First-principles data

PBEsol predicts that ordered LuTa₀.₅Nb₀.₅O₄ [#82] has a ⟨ε∞⟩ of 4.921, a static refractive index n(0) averaged over directions of 2.218 and an optical birefringence (extraordinary minus ordinary) of -0.069.

PBEsol predicts that BeZnGe₂As₄ [#82] (remark: doubtful) has a ⟨ε∞⟩ of 14.59 and a static refractive index n(0) averaged over directions of 3.820.

BLYP gives ordered K₀.₅Li₀.₅TaO₃ [#225] a ⟨ε∞⟩ of 5.254, a static refractive index n(0) averaged over directions of 2.292 and an optical birefringence (extraordinary minus ordinary) of 0.000.

LDA predicts that BaTlO6I [P312] has a ⟨ε∞⟩ of 3.795 and a static refractive index n(0) averaged over directions of 1.948.

PBEsol predicts that NaRhSe₂ [#164] (remark: doubtful) has a ⟨ε∞⟩ of 15.13 and a static refractive index n(0) averaged over directions of 3.889.

PBEsol gives Ba₄SbCl₅ [#71] (using the Ba₄AsCl₅ cell parameters) (remark: doubtful) a ⟨ε∞⟩ of 4.421 and a static refractive index n(0) averaged over directions of 2.103.

PBEsol gives In₂LuAlS₆ [#146] a ⟨ε∞⟩ of 8.235, a static refractive index n(0) averaged over directions of 2.870 and an optical birefringence (extraordinary minus ordinary) of -0.044.

PBEsol gives Lu₂Si₂Se₇ [#12] (remark: doubtful) a ⟨ε∞⟩ of 8.759 and a static refractive index n(0) averaged over directions of 2.960.

When unstrained SiO2 (α-quartz, P3121) is measured, the electronic permittivity is 2.4. r2SCAN+D4 gives SiO₂ [#182] (+2.25% shear deformation between [11-20] and [1-100]) (remark: doubtful: the cells may differ in a second way, such as a distortion that only some of them made, so their differences needn't come from the stated change) a ⟨ε∞⟩ of 2.104.

PBEsol gives ZrSi₃C₄ [#115] (remark: doubtful) a ⟨ε∞⟩ of 10.68 and a static refractive index n(0) averaged over directions of 3.268.

PBEsol predicts that Sc₃InYN₅ [#44] (remark: doubtful) has a ⟨ε∞⟩ of 10.46 and a static refractive index n(0) averaged over directions of 3.233.

r2SCAN predicts that ordered Mg₀.₅Zn₀.₅S₀.₂₅Se₀.₇₅ [#25] has a ⟨ε∞⟩ of 5.057 and a static refractive index n(0) averaged over directions of 2.249.